Calculated properties

Compound & Space group & Functional & Result \\
\hline
YSc$_2$Ag$_4$Si$_4$ & Immm, No. 71 & r²SCAN & mean Bader basin volume (Y) 16.4 Å³; mean Bader basin volume (Sc) 11.6 Å³; mean Bader basin volume (Ag) 19.5 Å³; mean Bader basin volume (Si) 20.1 Å³ \\
CdZnSeS & P3m1 & r²SCAN & mean Bader basin volume (Cd) 20.5 Å³; mean Bader basin volume (Zn) 14.7 Å³; mean Bader basin volume (Se) 32.7 Å³; mean Bader basin volume (S) 28.3 Å³ \\
AgSe$_5$ & Cc, No. 9 & r2SCAN+rVV10 & mean Bader basin volume (Ag) 21.8 Å³; mean Bader basin volume (Se) 28.8 Å³ \\
Ni$_3$AgSi$_6$ & R$\bar{3}$m, No. 166 & r²SCAN & mean Bader basin volume (Ni) 13.3 Å³; mean Bader basin volume (Ag) 19.1 Å³; mean Bader basin volume (Si) 13.2 Å³ \\
CdCoF$_6$ & R$\bar{3}$, No. 148 & r2SCAN+U & mean Bader basin volume (Cd) 14.2 Å³; mean Bader basin volume (Co) 6.1 Å³; mean Bader basin volume (F) 13.3 Å³ \\
Fe$_3$Pd$_{12}$Al & P4/mmm, No. 123 & r²SCAN & mean Bader basin volume (Fe) 10.8 Å³; mean Bader basin volume (Pd) 15.9 Å³; mean Bader basin volume (Al) 7.3 Å³ \\
TlCdVBr$_6$ & C2, No. 5 & r2SCAN+U+rVV10 & mean Bader basin volume (Tl) 32.4 Å³; mean Bader basin volume (Cd) 17.0 Å³; mean Bader basin volume (V) 10.4 Å³; mean Bader basin volume (Br) 37.0 Å³ \\
K2PdI2Br2 & Pmm2 & r2SCAN+rVV10 & mean Bader basin volume (K) 21.8 Å³; mean Bader basin volume (Pd) 24.2 Å³; mean Bader basin volume (I) 47.4 Å³; mean Bader basin volume (Br) 38.7 Å³ \\
AgMgGaF$_6$ & P$\bar{3}$1c, No. 163 & r²SCAN & mean Bader basin volume (Ag) 20.3 Å³; mean Bader basin volume (Mg) 4.5 Å³; mean Bader basin volume (Ga) 6.5 Å³; mean Bader basin volume (F) 14.8 Å³ \\
Hf$_3$Pd$_{12}$Ag & P4/mmm, No. 123 & r²SCAN & mean Bader basin volume (Hf) 12.3 Å³; mean Bader basin volume (Pd) 16.6 Å³; mean Bader basin volume (Ag) 15.7 Å³ \\
Na$_4$BaSb$_2$ & R$\bar{3}$m, No. 166 & r2SCAN+rVV10 & mean Bader basin volume (Na) 11.7 Å³; mean Bader basin volume (Ba) 32.0 Å³; mean Bader basin volume (Sb) 69.4 Å³ \\
CaY$_2$Zr$_3$N$_6$ & C2/m, No. 12 & r²SCAN & mean Bader basin volume (Ca) 11.2 Å³; mean Bader basin volume (Y) 12.9 Å³; mean Bader basin volume (Zr) 11.4 Å³; mean Bader basin volume (N) 14.4 Å³ \\